{"compound": "Ca2LaMg", "space_group": "P4/mmm", "method": "DFT (r2SCAN)", "volume of the conventional unit cell [Å³]": 144.5, "number of formula units Z": 1}
{"compound": "ZrHf₂S₅Se", "space_group": "P3m1", "method": "r2SCAN+D3(BJ)", "volume of the conventional unit cell [Å³]": 205.4, "number of atoms in the cell": 9, "volume per atom [Å³]": 22.82}
{"compound": "Sc₂SbTe", "space_group": "R3̄m", "method": "SOGGA", "volume of the conventional unit cell (hexagonal axes) [Å³]": 291.3, "number of atoms in the cell": 12}
{"compound": "Sn₃FeMn₂", "space_group": "Cmmm", "method": "DFT (r2SCAN)", "volume of the conventional unit cell (Z = 2) [Å³]": 232.1}
{"compound": "Co₂Ca₃Ge₄", "space_group": "C2/m", "method": "DFT (r2SCAN)", "volume of the conventional unit cell [Å³]": 354.8, "number of formula units Z": 2, "volume per atom [Å³]": 19.71}
{"compound": "Al₄Au₂LaSi", "space_group": "P4/nmm", "method": "DFT (r2SCAN)", "volume of the conventional unit cell (16 atoms) [Å³]": 307.0}
{"compound": "Ta2Mn3Au", "space_group": "P63/mmc", "method": "MACE-MPA-0 (machine-learned potential)", "volume of the conventional unit cell [Å³]": 172.1, "number of formula units Z": 2}
{"compound": "NbLaSi₃", "space_group": "P6₃/mmc", "method": "DFT (r2SCAN)", "volume of the conventional unit cell [Å³]": 195.6, "number of atoms in the cell": 10}
{"compound": "Au₄Sc₂HgAgSi₄", "space_group": "Imm2", "method": "HSE03", "volume of the conventional unit cell [Å³]": 433.2, "number of formula units Z": 2}
{"compound": "Cd2HgZnTe4", "space_group": "P-4m2", "method": "GAM", "volume of the conventional unit cell [Å³]": 295.4, "number of atoms in the cell": 8}
{"compound": "Ge₄Te₃Se", "space_group": "R3m", "method": "r2SCAN+rVV10", "volume of the conventional unit cell (hexagonal axes) [Å³]": 634.8, "number of formula units Z": 3}
{"compound": "La2Pd2Pb", "space_group": "P4/mbm", "method": "PET-MAD-S 1.6 (machine-learned potential)", "volume of the conventional unit cell [Å³]": 257.3, "number of formula units Z": 2, "volume per atom [Å³]": 25.73}